Calculated properties

With r²SCAN, we obtain for HgCd₃SSe₃ in Pm a unit cell volume of 225.7 Å³ and a number of atoms in the cell of 8.
With revPBE+D3, we obtain for C15 Ir₂Sc in Fd-3m a unit cell volume of 390.0 Å³ and a number of formula units Z of 8.
With WC, we obtain for AgLaSe₂O₈ in P-3m1 a unit cell volume (Z = 1) of 195.7 Å³.
With r²SCAN, we obtain for Li6Al7O14 in R-3 a unit cell volume (hexagonal axes) of 673.9 Å³ and a number of atoms in the cell of 81.
With PET-OMat-S (machine-learned potential), we obtain for Pt₂GeSi in Pmc2₁ a unit cell volume of 128.7 Å³ and a number of formula units Z of 2.
Calculations on Al₄IrPdLa₂ in Amm2 with PET-OMAD-S (machine-learned potential) yield a unit cell volume of 326.7 Å³ and a number of formula units Z of 2.
Calculations on CrN in P-6m2 with MS-B86bl yield a unit cell volume (Z = 1) of 15.98 Å³.
With PBEsol, we obtain for V₆C₃P in R3 a unit cell volume (hexagonal axes) of 327.5 Å³ and a number of formula units Z of 3.